DFT results

At the r2SCAN level, Au2Ge3Sr2 [Cmcm] shows an E_form of -0.59 eV/atom. According to HSEsol, AsHf4N4Te [P-1] has an E_form of -1.58 eV/atom. According to r2SCAN+U, Fe3O12P3Sr [Imma] has an E_form of -2.45 eV/atom. At the r2SCAN+rVV10 level, a configurationally random alloy of Hf0.143Pt0.857Se2 [P-3m1] shows an E_form of -0.57 eV/atom. At the r2SCAN level, YCo3Ti2N4 [C2/m] shows an E_form of -1.09 eV/atom. According to r2SCAN+U, Ca3Fe2O12Si3 [Ia-3d] has an E_form of -2.97 eV/atom. As measured, it has a formation enthalpy of -1376.8 kcal/mol, or -2.9852 eV/atom (andradite). At the r2SCAN+rVV10 level, C3Hf4N [R-3m] shows an E_form of -1.39 eV/atom. At the r2SCAN+rVV10 level, BiSe3Y [R3m] shows an E_form of -1.28 eV/atom. At the r2SCAN+U level, O9Pu2Rb3Sr [Cm] shows an E_form of -2.48 eV/atom. According to r2SCAN0, Ba2O4Si [P2_13] has an E_form of -3.20 eV/atom. When Ba2O4Si (Pnma) is measured, the formation enthalpy is -2284.9 kJ/mol (298 K). At the r2SCAN+rVV10 level, Bi2CaMg2 [P-3m1] shows an E_form of -0.70 eV/atom. According to r2SCAN+U, Cu2H3KO10Se2 [C2/m] has an E_form of -1.07 eV/atom. According to r2SCAN, MnRu5Ga4 [P4/mmm] has an E_form of -0.31 eV/atom. At the r2SCAN+U level, CoF6K3 [C2/m] shows an E_form of -2.74 eV/atom. According to r2SCAN, Al4Au3CuY2 [P-4m2] has an E_form of -0.71 eV/atom. According to HSE06, Ag2ZnZr2 [I4/mmm] (remark: doubtful: it includes the strain energy of another functional's geometry) has an E_form of -0.08 eV/atom. At the r2SCAN level, CsF6MnV [P-31m] shows an E_form of -3.07 eV/atom. According to BLYP, Cs3WO8 [I-42m] (remark: doubtful: it includes the strain energy of another functional's geometry) has an E_form of -1.18 eV/atom. At the r2SCAN level, Mn8Nb3Zr [P-4m2] shows an E_form of -0.05 eV/atom. According to r2SCAN+rVV10, Bi2Sn2Te5 [P-3m1] has an E_form of -0.28 eV/atom. At the r2SCAN+rVV10 level, BiCa2Pt [P4/mmm] shows an E_form of -0.89 eV/atom. According to PBE0, columbite CaNb2O6 has an E_form of -2.99 eV/atom. When it is measured, the formation enthalpy is -2675.2 kJ/mol (298 K). According to r2SCAN+rVV10, SrAl2As2 [R-3m] has an E_form of -0.82 eV/atom. At the r2SCAN level, Cs2O4PbZn [I-4] shows an E_form of -1.38 eV/atom. At the MS1 level, LuOSi [R-3m] shows an E_form of -2.18 eV/atom. At the r2SCAN+rVV10 level, Cs3Ac3PaS8 [R-3m] shows an E_form of -2.13 eV/atom. According to LDA, SSeSi [Pmm2] has an E_form of -0.50 eV/atom. According to rVV10, monoclinic HfO2 [P2_1/c] has an E_form of -3.70 eV/atom. Experiment gives it a formation enthalpy of -1145 kJ/mol (monoclinic). According to mBEEF, BiCs2I6In [R3] (remark: doubtful: it includes the strain energy of another functional's geometry) has an E_form of -1.12 eV/atom. At the MS0 level, Ca4GeMg4Si3 [I4mm] (remark: doubtful: it includes the strain energy of another functional's geometry) shows an E_form of -0.43 eV/atom. According to r2SCAN+rVV10, Li3PaSn2Te6 [C2/m] has an E_form of -0.81 eV/atom. At the MS1 level, V4NbGa3 [I4/mmm] (remark: doubtful: it includes the strain energy of another functional's geometry) shows an E_form of -0.15 eV/atom.